Compound	Space group	Functional	Result
PdIn₄	P4/nbm	DFT-PBEsol	cell volume V 228.7 Å³; number of atoms in the cell 10
Rh₂CoSe₆	C2/m	DFT-r2SCAN	unit cell volume 332.7 Å³; number of atoms in the cell 18
Mg₂Cd₂HgS₅	R3m	PET-MAD-S 1.6+D3(BJ) (machine-learned potential)	volume of the unit cell (hexagonal axes) 721.8 Å³; number of formula units Z 3
Ca₂SbPtN₂	Pmmm	DFT-PBEsol	conventional cell volume 106.6 Å³; number of formula units Z 1
C₄₀H₃₂N₂O₂	C2	r2SCAN+rVV10	cell volume 1421 Å³; number of formula units Z 2
hafnium diboride (HfB₂)	Cmmm	PET-MAD-S 1.6 (machine-learned potential)	unit-cell volume (Z = 2) 58.65 Å³; volume per atom 9.774 Å³
Sr₃CaCu	R3̄m	DFT-r2SCAN	cell volume V (hexagonal axes) 1324 Å³; number of formula units Z 6
ScIrSi3	I4mm	DFT-PBE	cell volume (10 atoms) 164.7 Å³